DFT results

1. BaSr2TiO5 (space group P4/ncc): r2SCAN B0 78 GPa
2. Pd2PtAl (space group I4/mcm): r2SCAN B0 198 GPa
3. AuCu3-type UPb3 (space group Pm-3m): CHGNet 0.3.0 (machine-learned potential) (remark: not the ground state) B0 61 GPa
4. Zn6S3Se2Te (space group R3m): Stillinger-Weber (force field) B0 92 GPa
5. LaRhF6 (space group R-3): r2SCAN B0 18 GPa
6. Ba2ZrTiN4 (space group I-4): PET-OMAD-S (machine-learned potential) B0 84 GPa
7. ScZrNi2 (space group Fm-3m): PBEsol B0 136 GPa
8. Y2SnS4 (space group C2/m): r2SCAN+rVV10 B0 53 GPa
9. BaAg2Te2 (space group I4/mmm): PBEsol B0 47 GPa
10. Ta2FeAl3 (space group P63/mmc): r2SCAN B0 172 GPa
11. ScZrSe2 (space group Imm2): r2SCAN B0 104 GPa
12. GaAl3BAs5 (space group R3m), R3m order with 21% unlike pairs: PET-MAD-S 1.6+D3(BJ) (machine-learned potential) B0 78 GPa
13. MgPb3Sn2S6 (space group P3m1): PBEsol B0 63 GPa
14. Zr4MnFe3 (space group P4/mmm): MACE-MPA-0 (machine-learned potential) B0 127 GPa
15. CuSe3Br (space group Pmna): HSEsol B0 22 GPa
16. La3YC8 (space group Immm): MACE-MPA-0 (machine-learned potential) B0 105 GPa
17. Sc4MgRhIr2 (space group R-3m): r2SCAN B0 132 GPa
18. Y2ZrSb3 (space group I4/mmm): r2SCAN+rVV10 B0 76 GPa
19. Mg3MoN4 (space group C2): r2SCAN B0 149 GPa
20. Ni5Ag3 (space group Pmm2): MACE-MPA-0 (machine-learned potential) B0 126 GPa
21. BeGa2SiAs4 (space group I-42m): r2SCAN B0 78 GPa
22. CePt4In (space group F-43m): r2SCAN B0 178 GPa
23. Nb7Mo (space group I4/mmm): PBEsol B0 192 GPa
24. HI2O5F (space group P1): r2SCAN+rVV10 B0 22 GPa
25. IrPtGa2 (space group P4/mmm): r2SCAN B0 215 GPa
26. Fr2KScF6 (space group Fm-3m): r2SCAN B0 37 GPa
27. RbLa4As2Te3 (space group P63/mmc): r2SCAN B0 45 GPa
28. KLuIn2Br6 (space group R3): PET-OMat-S (machine-learned potential) B0 12 GPa
29. Cs2UO2(NO3)4 (space group P21/c): r2SCAN+rVV10 B0 22 GPa
30. manganese gallium oxide (space group I-4): r2SCAN+U B0 94 GPa
31. SrGe2B2O8 (space group Pnma): r2SCAN B0 95 GPa
32. BaNiRhP2 (space group I-4m2): PBEsol B0 85 GPa